DFT results

At the the Bethe-Salpeter equation (on r2SCAN's bands) level, Li2CeBr6 (P-31m) shows a total oscillator strength of the first bright exciton of 0.27 per nm³, a height of the lowest singlet exciton above the lowest triplet of 45.5 meV, a best-polarised oscillator strength of the first bright exciton of 0.4 per nm³, a binding energy of the lowest singlet exciton by the Bethe-Salpeter equation of 1.281 eV and a height of the first bright exciton above the lowest singlet of 256 meV.
At the rev-vdW-DF2 level, CaSbS2Br (C2/m) shows a density of 3.82 g/cm³ and an energy above competing phases of 9 meV/atom.